Simulation summary

r2SCAN with spin–orbit coupling gives Mn$_{3}$NiN antiperovskite an orbital moments (spins along c, Ni) of 0.038 μB and an orbital moments (spins along a, Ni) of 0.032 μB. DFT-HSE06 gives a disordered solid solution of CdGe$_{0.875}$Si$_{0.125}$P$_{2}$ [I-42d, No. 122] a calculated band gap with spin-orbit coupling of 1.79 eV. MACE-MPA-0 (machine-learned potential) gives Al replacing Co (AlCo) (11-fold site) in CuCo$_{2}$Ge$_{2}$ [P2/c, No. 13] (on 1 of 12 sublattice sites) a substitution energy of 0.27 eV. r2SCAN+rVV10 gives C$_{32}$H$_{40}$N$_{2}$S$_{2}$ [P-1, No. 2] a quadrupole coupling size (S) of 28.4 MHz and a highest NQR line (S) of 15.2 MHz. DFT-r2SCAN predicts that LaNi$_{2}$Zn$_{3}$ [P6/mmm, No. 191] has a resistivity times mean free path along worst axis of 15.9 ×10⁻¹⁶ Ω m². r2SCAN shifted to the HSE06 gap gives BaPrTcN$_{4}$ [P2$_{1}$/m, No. 11] a refractive index at long wavelengths of 2.47, an electronic permittivity of 6.10, a refractive index at 589 nm of 2.63, a birefringence at long wavelengths of 0.123, a birefringence at 589 nm of 0.139 and an onset of direct absorption at 1 per μm of 2.97 eV. r2SCAN with HSE06 band edges predicts that Fe at an interstitial site (Fe$_{i}$) in cubic CdS [F-43m, No. 216] (remark: further charges may be stable) has a transition level above valence band (+3/+2) of 0.35 eV, a transition level below conduction band (+3/+2) of 1.76 eV, a transition level above valence band (+2/+1) of 1.49 eV and a transition level below conduction band (+2/+1) of 0.62 eV. PBEsol+DMFT at 600 K with a fixed double counting, paramagnetic predicts that TaMoFe4Al2 [P4/mmm] (double counting: fixed, bands: pbesol, kelvin: 600) has a paramagnet's gap by DMFT of 0.0 eV, a mass enhancement by DMFT of 1.72, an electronic heat capacity coefficient γ by DMFT, per formula unit of 30.7 mJ/(mol K²), a paramagnet's largest lasting local moment along one axis by DMFT of 0.44 μB and a largest instantaneous local moment along one axis by DMFT of 1.75 μB. r2SCAN+rVV10 gives K$_{2}$HfCl$_{8}$ [C2/m, No. 12] a field gradient Vzz (K) of 1.07 ×10²¹ V/m², a field gradient's asymmetry (K) of 0.37, a quadrupole coupling size (K) of 1.57 MHz, a highest NQR line (K) of 0.801 MHz, a field gradient Vzz (Hf) of 1.92 ×10²¹ V/m² and a field gradient's asymmetry (Hf) of 0.67. r2SCAN+rVV10 with HSE06 band edges gives Pm-3m YMg(100) on Pm-3m SrMnO3(100) (remark: this method failed a lab check: a barrier's change between two metals on one substrate) an electron barrier of 0.00 eV and a hole barrier of 1.95 eV. DFT-r2SCAN predicts that Ni5CuGa4 [P4/mmm] (-2.4% biaxial strain in the (001) plane) has a strain normal to the (001) plane of 4.174 %. PBEsol with spin–orbit coupling gives Pt$_{3}$Si [C2/m, No. 12] a superconducting temperature at other mu star (0.10) of 0.00 K and a superconducting temperature at other mu star (0.16) of 0.00 K. HISS gives CaCdGa3 [F222] a density of states within about 0.4 eV of the Fermi level of 0.184 states/eV per atom. r2SCAN+D3(BJ) gives BiPTe$_{2}$I$_{2}$ [Pm, No. 6] a lowest optical phonon at the zone centre (negative if imaginary) of 41.74 cm⁻¹. MS-PBEl gives V$_{3}$WSi$_{2}$C$_{2}$ [P3m1, No. 156] (keeping the V$_{3}$WAl$_{2}$C$_{2}$ lattice) a density of states within about 0.2 eV of the Fermi level of 0.818 states/eV per atom. HSE06 with spin–orbit coupling predicts that n-type carriers in NaZnF$_{3}$ [Pnma, No. 62] has a Seebeck coefficient at 300 K (doping 1e+18 per cm³) of -403 μV/K, a Seebeck coefficient at 300 K (doping 1e+19 per cm³) of -212 μV/K and a Seebeck coefficient at 300 K (doping 1e+20 per cm³) of -68 μV/K. r2SCAN+rVV10 shifted to the HSE06 gap gives Na$_{2}$TlGaSe$_{4}$ [I-42m, No. 121] a refractive index at long wavelengths of 2.67, an electronic permittivity of 7.16, a refractive index at 589 nm of 3.08, a birefringence at long wavelengths of 0.367, a birefringence at 589 nm of 0.457 and an onset of direct absorption at 1 per μm of 2.37 eV. r2SCAN+U shifted to the HSE06 gap gives Ce$_{2}$Hf$_{2}$O$_{7}$ [Fd-3m, No. 227] an onset of direct absorption at 10 per μm of 7.14 eV, a direct absorption at 589 nm of 0.00 per μm and an efficiency of an ideal solar cell 0.5 μm thick by direct absorption of 0.2 %. r2SCAN+U gives 9R-CsNiF$_{3}$ an energy above hull of 0.0 meV/atom and a density of 5.09 g/cm³. DFT (LDA) gives ordered Sc$_{0.5}$In$_{0.5}$N [P3m1, No. 156] (-4.5% axial strain along [1-100] at fixed cross-section) an energy relative to the unstrained cell of 21.73 meV/atom and a uniaxial stress, positive in tension of -10.78 GPa. HISS predicts that YZnNiGe$_{2}$ [I-4m2, No. 119] has a calculated band gap of 0.00 eV. r2SCAN+U gives Sr2NiTiO6 [Fm-3m] an energy above hull of 68 meV/atom and a density of 5.62 g/cm³. DFT-r2SCAN predicts that RbNiVS$_{3}$ [P2$_{1}$/m, No. 11] has a Curie temperature of 268 K, a mean field temperature of 426 K, a Curie Weiss temperature of 426 K and a magnon bandwidth of 210 meV. r2SCAN+U gives CrP2O7 [P21/c] a magnetisation of 0.19 T.